First-principles data

crystal, symmetry, functional, remark, formation enthalpy [eV/atom]
PdNi₂Mo, "Pmmm, No. 47", DFT-r2SCAN, -, 0.03
SnMg₃SeTe₃, "R3m, No. 160", r²SCAN-L, doubtful: it includes the strain energy of another functional's geometry, -0.81